Q: What does r2SCAN with spin–orbit coupling give for conduction electrons in orthorhombic palladium disulfide (Pbca) (remark: The undoped crystal's own electrons and holes change the coefficient by 10 μV/K or more up to 10¹⁹ per cm³ at 300 K, up to 10²⁰ at 600 K and up to 10²⁰ at 900 K, and the second set's often at heavier doping and lower temperature too. Those values hang on the gap, and on giving electrons and holes the same relaxation time. r2SCAN usually makes a gap too narrow. HSE06 gives these bands a gap of 0.86 eV)?
A: The maximum S²σ/τ at 300 K is 16 ×10¹⁰ W/(m K² s), the maximum S²σ/τ at 600 K is 43 ×10¹⁰ W/(m K² s) and the maximum S²σ/τ at 900 K is 59 ×10¹⁰ W/(m K² s).

Q: What does r2SCAN give for Ga12IrSc4 (Im-3m)?
A: The interband contribution to ε2 at 3 eV is 16 and the interband contribution to ε2 at 5 eV is 11.

Q: What does r2SCAN with spin–orbit coupling give for AlCo8Sc3 (R3m)?
A: The MAE per unit volume is 0.23 MJ/m³, the E_MCA is 0.029 meV per magnetic atom, the μ₀H_a is 0.77 T, the dimensionless magnetic hardness (κ) is 0.71, the upper bound on (BH)_max is 118 kJ/m³ and the μ₀M_spin is 0.77 T.

Experimentally, K2FeO4 (Pnma) has a density of 2.829 g/cm³.
Q: What does r2SCAN+U give for K2FeO4 (Pnma)?
A: The E_hull is 73 meV/atom and the crystallographic density Dx is 2.89 g/cm^3.

Task: estimate the r2SCAN+rVV10 result for Zr2SiAsTe2 (P-4m2).
Answer: interband contribution to ε2 at 0.5 eV 9.2, interband contribution to ε2 at 0.75 eV 7.8, interband contribution to ε2 at 1 eV 6.0, interband contribution to ε2 at 1.25 eV 4.1, interband contribution to ε2 at 1.5 eV 5.2 and interband contribution to ε2 at 2 eV 12

Q: What does r2SCAN give for Ga2InP3 (I-4m2) (at 8 GPa)?
A: The theoretical minimum direct energy gap is 1.762 eV.

Task: estimate the LDA result for Ga2In2STe3 (P3m1) (+3% biaxial strain in the (0001) plane).
Answer: average volume per atom 30.5 Å^3/atom

Task: estimate the r2SCAN with HSE06 band edges result for vanadium incorporated on the niobium sublattice in monoclinic aluminium niobate (remark: Its formation energy is below zero at every Fermi level, so either the crystal takes up this defect in bulk, or a competing phase that would limit it isn't listed).
Answer: no-phonon line energy for hole trapping by the defect in charge state -1 3.25 eV, relaxation energy for hole capture in charge state -1 0.92 eV, avg. phonon energy (h⁺ capture at q = -1) 88 meV, S (Huang–Rhys, lower bound) for h⁺ capture at q = -1 10.5, classical barrier for nonradiative hole capture in charge state -1 1.48 eV and Eem (radiative h⁺ capture, initial charge -1) 2.33 eV